At the r2SCAN+rVV10 level, ordered Hg0.4Cd0.6Se0.2S0.8 (space group I-4m2, #119) shows a modulus of rigidity (G) of 13.7 GPa, an E-modulus of 38.1 GPa, a Poisson's ratio of 0.39, a crystal density of 6.06 g/cc, a bulk modulus −V(∂P/∂V) of 59.2 GPa and an A^U of 1.3.